Simulation summary

| Crystal | Symmetry | Case | Method | Debye characteristic temperature from elastic data [K] |
|---|---|---|---|---|
| PdCuSn2 | No. 164 | - | r²SCAN | 249.8 |
| Al3PSb2 | No. 44 | - | PET-OMAD-S (machine-learned potential) | 321.5 |
| Hf2Au | I4/mmm | - | PBEsol | 245.6 |
| ordered Si0.5Ge0.5 | No. 164 | +2.4% axial strain in the [0001] direction | PBEsol | 434.5 |
| In3N2As | No. 119 | - | PBE | 260.6 |
| B2 RuAl | Pm-3m | - | r²SCAN | 538.6 |
| NbRu2 | No. 139 | - | PBEsol | 355.8 |
| ordered GaP0.75As0.25 | No. 115 | - | PBEsol | 404.0 |